DFT results

With r2SCAN meta-GGA, we obtain for ScZrSn4 in I41md a net moment of 0.00 μB/formula unit. Calculations on ScAgAl2 in P4/mmm with r2SCAN meta-GGA yield a net magnetic moment of 0.00 μB per formula unit. With r2SCAN meta-GGA, we obtain for EuNi2Si2 in I4/mmm a total spin moment of 0.00 μB per formula unit. Calculations on Co2Ru4Ni6Cu3 in C2/m with DFT (PBEsol) (remark: another spin order may be lower) yield a magnetic moment of 3.48 μB/formula unit. With r²SCAN+rVV10, we obtain for TiTeI in P63mc (remark: the magnetic order is undecided) a total magnetic moment per formula unit of 1.00 μB. Calculations on MnBr2 in C2/m with r²SCAN+rVV10 yield a magnetic moment of 0.00 μB per formula unit. Calculations on FeNi8Cu2 in C2/m with r²SCAN-L (remark: another spin order may be lower) yield a total magnetic moment per formula unit of 7.35 μB. Calculations on RhCu in Pm-3m with optB88-vdW (remark: another spin order may be lower) yield a magnetic moment per formula unit of 0.91 μB. Calculations on AcI3 in P63/mmc with r²SCAN+rVV10 yield a magnetic moment of 0.00 μB/formula unit. With r2SCAN meta-GGA, we obtain for Zr2TiSi2 in P4/mbm a magnetic moment of 0.00 μB/formula unit. Calculations on mcbirneyite (Cu3V2O8) with r²SCAN+U yield a total spin moment of 0.00 μB/formula unit. With r2SCAN meta-GGA, we obtain for Sr4Ti3Nb2O15 in R-3m a magnetic moment of 0.00 μB per formula unit.